Mg3P2O8 (011)/t-HfO2 (100) interface by r²SCAN+rVV10 -> work of separation per unit area 1.14 J/m2, minimum atom–atom distance between film and substrate 1.96 Å, interfacial dipole 1.54 eV